First-principles data

Compound	Symmetry	Case	Theory	Result
PtIBr	Cm	-	DFT-HSE06	calculated band gap 1.54 eV
Ba1 Ni4 O8	R-3m, rhombohedral	-	r2SCAN+U	swelling on filling with Li -7.2 %; mean voltage on filling with Li 2.83 V; mean binding energy of Li in the voids 2.83 eV per atom; Li atoms taken up per formula unit 2; energy above rivals once filled with Li 135 meV per atom
La1 O4 Sc1 Sr1	Cmc2<sub>1</sub>, orthorhombic	-	DFT-r2SCAN	volume 14.8 Å³ per atom
CuAu-ordered GaAlAs<sub>2</sub>	-	-	DFT-PBEsol	density 4.495 g/cm³; mean distance to the nearest neighbour 2.454 Å; lattice constant a 4.010 Å; lattice constant c 5.663 Å; mean distance from the As site to its 4 nearest neighbours 2.455 Å
C2 Hf1 Si1	R3m, rhombohedral	+1.2% equibiaxial strain in (0001)	MACE-MPA-0 (machine-learned potential)	energy relative to the unstrained cell 2.720 meV/atom; mean in-plane stress, positive in tension 2.611 GPa
LaIr3B2	P6/mmm	-	DFT-r2SCAN	density 14.70 g/cm³; cohesive energy 6.99 eV/atom; states at Fermi level 0.31 per eV per atom
C1 Ge2 Mn2 Pr1	P4/mmm, tetragonal	-	MACE-MPA-0 (machine-learned potential)	lowest optical phonon at the zone centre (negative if imaginary) 47.85 cm⁻¹
NaBaPo3	Cmcm	-	r2SCAN+rVV10	density 6.42 g/cm³; energy above competing phases 92 meV/atom; cohesive energy 3.10 eV/atom; states at Fermi level 0.32 per eV per atom
Na1 Se2 Zr1	R-3m, rhombohedral	-	r2SCAN+rVV10, from the Fermi surface	mean plasma frequency 3.75 eV
Bi2 Hg1 In6	R-3m, rhombohedral	-	DFT (LDA)	reflectance at 58.4 nm by TDDFT 0.70 %; reflectance at 30.4 nm by TDDFT 0.47 %; depth of absorption at 58.4 nm by TDDFT 29.5 nm; depth of absorption at 30.4 nm by TDDFT 17.7 nm
WSSe	Cm	sheet, 1 layer	PBE+D3(BJ)	cleavage energy 0.55 J/m²
La2TiO4S	Imm2	-	r2SCAN with independent particles and G0W0's gap, at 315 nm	birefringence at 315 nm, if that lies below the direct gap 0.116; refractive index at 315 nm, if that lies below the direct gap 2.25
Co2 Fe2 Zn1	R-3m, rhombohedral	-	DFT-r2SCAN	magnetic moment 1.77 μB per atom
Fe4OS3	P4mm	-	r2SCAN+rVV10	magnetic moment 0.00 μB per atom
Al3 B4 Hf1 Mg4	P-6m2, hexagonal	-	DFT-r2SCAN	share of sunlight that a flat surface absorbs 17 %; plasmonic quality −ε1/ε2 at 532 nm 1.81; reflectance at 532 nm 83 %; transmittance of daylight through a film 10 nm thick 20 %
MgMn6Sn6	P6/mmm	-	DFT-r2SCAN	density 6.97 g/cm³; energy above competing phases 37 meV/atom; cohesive energy 3.17 eV/atom; states at Fermi level 0.50 per eV per atom